{"compound": "Mo2 W5", "space_group": "Fmmm", "method": "SevenNet-0 (machine-learned potential)", "cell volume V (Z = 4) [Å³]": 453.2, "volume per atom [Å³]": 16.18}
{"compound": "RuNiCuAl3", "space_group": "Amm2", "method": "LDA", "cell volume V (12 atoms) [Å³]": 147.5}
{"compound": "Al2 Ga1 Ir2 Ti3 Zn1", "space_group": "Amm2", "method": "HSE06", "cell volume V (Z = 2) [Å³]": 270.6}
{"compound": "ZnAlSbSe", "space_group": "Cc", "method": "HSE06", "cell volume V (16 atoms) [Å³]": 418.4}
{"compound": "Br2 Ca1 I1 Rb1", "space_group": "P4mm", "method": "r2SCAN+rVV10", "cell volume V (Z = 1) [Å³]": 196.8}
{"compound": "La2Sc2O4SeS", "space_group": "Amm2", "method": "HSE06", "cell volume V (20 atoms) [Å³]": 352.6}
{"compound": "ordered Cs₁.₅K₀.₅InBr₃", "space_group": "C2/m", "method": "r2SCAN+rVV10", "cell volume V (24 atoms) [Å³]": 944.4}
{"compound": "CdZnOS", "space_group": "P4/nmm", "method": "MACE-MPA-0 (machine-learned potential)", "cell volume V (8 atoms) [Å³]": 137.7}